DFT results

r2SCAN with spin–orbit coupling gives conduction-band electrons in ordered Sr0.75Ca0.25Se (Cmmm) a (S²σ/τ)_max at T = 300 K of 10 ×10¹⁰ W/(m K² s), a (S²σ/τ)_max at T = 600 K of 29 ×10¹⁰ W/(m K² s) and a (S²σ/τ)_max at T = 900 K of 52 ×10¹⁰ W/(m K² s).
HSE06 with spin–orbit coupling predicts that conduction-band electrons in ordered Sr0.5Ca0.5O (R-3m) has a (S²σ/τ)_max at T = 300 K of 11 ×10¹⁰ W/(m K² s), a (S²σ/τ)_max at T = 600 K of 30 ×10¹⁰ W/(m K² s) and a (S²σ/τ)_max at T = 900 K of 55 ×10¹⁰ W/(m K² s).
HSE06 with spin–orbit coupling predicts that hole-type charge carriers in AsSeS (C2/m) has a (S²σ/τ)_max at T = 300 K of 33 ×10¹⁰ W/(m K² s), a (S²σ/τ)_max at T = 600 K of 80 ×10¹⁰ W/(m K² s) and a (S²σ/τ)_max at T = 900 K of 110 ×10¹⁰ W/(m K² s).
r2SCAN with spin–orbit coupling gives electrons in Ga2Ge2O7 (C2/m) a (S²σ/τ)_max at T = 300 K of 2.2 ×10¹⁰ W/(m K² s), a (S²σ/τ)_max at T = 600 K of 6.1 ×10¹⁰ W/(m K² s) and a (S²σ/τ)_max at T = 900 K of 11 ×10¹⁰ W/(m K² s).
r2SCAN with spin–orbit coupling predicts that hole-type charge carriers in Li2BaMgP2O8 (P-3) has a (S²σ/τ)_max at T = 300 K of 19 ×10¹⁰ W/(m K² s), a (S²σ/τ)_max at T = 600 K of 25 ×10¹⁰ W/(m K² s) and a (S²σ/τ)_max at T = 900 K of 24 ×10¹⁰ W/(m K² s).
r2SCAN with spin–orbit coupling gives hole-type charge carriers in Pd4Zr2HfAs4 (Pm) (remark: The undoped crystal's own electrons and holes change the coefficient by 10 μV/K or more up to 10²⁰ per cm³ at 300 K, up to 10²¹ at 600 K and up to 10²¹ at 900 K, and the second set's often at heavier doping and lower temperature too. Those values, of which some even have their sign reversed, hang on the overlap, and on giving electrons and holes the same relaxation time. r2SCAN can close a real gap. HSE06 gives these bands no gap) a (S²σ/τ)_max at T = 300 K of 3.7 ×10¹⁰ W/(m K² s), a (S²σ/τ)_max at T = 600 K of 5.4 ×10¹⁰ W/(m K² s) and a (S²σ/τ)_max at T = 900 K of 5.9 ×10¹⁰ W/(m K² s).
HSE06 with spin–orbit coupling gives conduction-band electrons in LiGe (I4_1/a) a (S²σ/τ)_max at T = 300 K of 13 ×10¹⁰ W/(m K² s), a (S²σ/τ)_max at T = 600 K of 32 ×10¹⁰ W/(m K² s) and a (S²σ/τ)_max at T = 900 K of 46 ×10¹⁰ W/(m K² s).